Calculated properties

Q: What does r²SCAN+U give for FeAsO3 (R-3)?
A: The bulk modulus K is 35 GPa.

Task: estimate the PBEsol result for Co2Pd2Ni3(100) surface (Imm2) (5.1 Å slab).
Answer: magnetization M 0.95 Bohr magnetons per atom

Task: estimate the r²SCAN+rVV10 result for Tl8TeI3Cl3 (R-3m).
Answer: Tl–Cl nearest-neighbor distance 3.15 Å, Tl–Te nearest-neighbor distance 3.27 Å and Tl–I nearest-neighbor distance 3.44 Å

Task: estimate the r2SCAN result for RhCu2Zn6 (C2/m).
Answer: ε2^inter(0.5 eV) 102, ε2^inter(0.75 eV) 58, ε2^inter(1 eV) 35, ε2^inter(1.25 eV) 22, ε2^inter(1.5 eV) 19 and ε2^inter(2 eV) 19

Task: estimate the PBEsol result for CsY2TlSe4 (P-6m2) (uniaxially strained by -0.5% along [0001]).
Answer: frequency of the lowest Γ-point optical mode (negative values denote imaginary frequencies) 38.05 1/cm, one-third of the trace of the high-frequency dielectric tensor 6.997, zero-frequency electronic refractive index (directional average) 2.645 and birefringence (ne − no) -0.093

Q: What does PBEsol+SOC give for Sc4SbTe3 (I4/mmm)?
A: The plasma frequency along the a axis is 4.7 eV and the Drude plasma energy ħω_p in the c direction is 3.3 eV.

Q: What does PET-OMat-S (machine-learned potential) give for Rb2BaThSe4 (P2/m)?
A: The frequency of the lowest Γ-point optical mode (negative values denote imaginary frequencies) is 41.05 1/cm.

Q: What does r2SCAN give for NaCaTiTaO6 (Pc)?
A: The hole effective mass at 8° from the a axis is 4.7 m₀, the valence-band hole effective mass at an angle of 8° to the reciprocal axis c* is 5.4 m₀ and the m*h,b is 5.6 m₀.